DFT results

Compound; Space group; Case; Functional; Computed bandgap [eV]; experimental value
Sr2Ag6ZnGa; C2/m; -; r²SCAN; 0.0; -
V₂Ni₂PtPd; Pmm2, no. 25; biaxially strained by -1.5% in the (100) plane; HSE06; 0.0; -
Ti₃CO₂; Fddd, no. 70; -; r²SCAN; 0.0; -
(1 0 1)-oriented Ti₂Ge surface; I4/mcm, no. 140; 3.9 Å thick; LDA; 0.0; -
LiSrBiMoO₆; R3, no. 146; -; r²SCAN; 2.3; -
NaSnCl₃; Cm, no. 8; -; HSE06; 3.9; -
IrAg₂In₃; P2/m, no. 10; -; LAK; 0.0; -
BaPt₃Zn₂P₂; P3̄m1, no. 164; -; r²SCAN; 0.0; -
As4Se3Te3; Cm; -3% biaxial strain in the (100) plane, other dimensions held; GW (G0W0@r2SCAN); 0.5; unstrained As2Se1.5Te1.5 (alloy, amorphous): optical gap = 0.94 eV (optical absorption edge)
KRb₃Pt₂H₄; P4̄m2, no. 115; -0.8% axial strain in the [100] direction; HLE17; 2.9; -
CaMg₂P₂; P3̄m1, no. 164; -2.4% axial strain in the [0001] direction; B3PW91; 2.4; -
CaBi2O5; Pbca; -; HSE06; 1.7; -
SbPTe; P4/nmm; -; rev-vdW-DF2; 0.0; -
SrLa₂SnO₆; R3, no. 146; (0001)-plane biaxial strain: +2%, cell clamped out of plane; HSE06; 4.8; -
YSiGe; P6₃/mmc, no. 194; -; AM05; 0.0; -
InAl₂As₃; Cc, no. 9; -; GW (G0W0@r2SCAN); 2.2; -
NH₄Zn(NH₃)PO₄; P2₁/c, no. 14; -; HSE06; 6.2; -
InTi₅Se₂S₆; C2/m, no. 12; -; HSE06; 0.5; -
Ti₂Pd; P4/nmm, no. 129; -; vdW-DF-cx; 0.0; -
BaPd4O8; R-3m; -; HSE06; 1.4; -
γ-Ge₃N₄; -; -; DD-RSH-CAM with spin-orbit coupling; 3.8; -
ZrTi₂SnS₈; C2/m, no. 12; +4.5% shear deformation between [010] and [001]; GFN1-xTB (tight binding); 0.0; -
C3H5NS2; P-1; at 1.5 GPa; r2SCAN+D3(BJ); 2.9; -
CsBi₂F₇; Cmmm, no. 65; +0.75% axial strain in the [001] direction; PBEsol; 3.6; -